DFT results

Calculations on Ti4NiC2 [Cmcm] with r2SCAN yield an elastic constant (C44) of 105 GPa, an elastic constant (C55) of 112 GPa and an elastic constant (C66) of 140 GPa. Calculations on NiAs-type MgTe [P63/mmc] (+3% shear strain between [1-100] and [11-20]) with r²SCAN+D3(BJ)-ATM yield a lowest optical phonon at the zone centre (negative if imaginary) of 94.71 cm⁻¹, a mean electronic relative permittivity of 7.598 and a long-wavelength refractive index (mean over directions) of 2.756.